DFT (r2SCAN) run on Zn2CuNi3 (#123) finished: mean Bader charge (Ni) = -0.16 e, mean Bader charge (Cu) = 0.00 e, mean Bader charge (Zn) = 0.24 e
DFT-PBEsol run on Au9Nb2Ti (#164) finished: lowest optical phonon at the zone centre (negative if imaginary) = 27.92 cm⁻¹